First-principles data

Q: What does BEEF-vdW give for hexagonal MgO (11-20) (space group P63mc) (8.1 Å thick film)?
A: The surface ionisation energy is 5.71 eV.
When MgO (Fm-3m) is measured, the surface ionisation energy is 6.7 eV (MIES).

Task: estimate the r2SCAN+rVV10 result for monoclinic HgZn2Te3 (010) (space group Cc) (HgZnTe2 termination above Te, from the bulk band edges).
Answer: surface ionisation energy 5.28 eV

Task: estimate the r2SCAN+D3(BJ) result for a nanosheet of triclinic CuV2F12 (space group P-1) (2-layer).
Answer: surface ionisation energy 8.24 eV

Task: estimate the r2SCAN result for the (11-23) surface of β-LaSc3(BO3)4 (space group R32) (ending in O over 2 O, O and La, from the bulk band edges).
Answer: surface ionisation energy 6.74 eV

Q: What does HSE06 give for the (310) surface of quadruple perovskite CaCu3Mn4O12 (space group Im-3) (ending in Cu (out of Cu2Mn2) over 3 O, from the bulk band edges)?
A: The surface ionisation energy is 6.43 eV.

Task: estimate the HISS+SOC result for monoclinic IrAsTe (010) (space group P21/c) (12.3 Å thick film).
Answer: surface ionisation energy 5.20 eV

Q: What does HSE06 give for the (100) surface of Y2Mo3O12 (space group Pba2) (ending in O (out of 4 O) over O, half a plane of Y2Mo2O2, 3 O (out of 4 O) and O, from the bulk band edges)?
A: The surface ionisation energy is 8.59 eV.

Task: estimate the r2SCAN result for rock-salt RbF (100) (RbF termination above RbF, from the bulk band edges).
Answer: surface ionisation energy 6.17 eV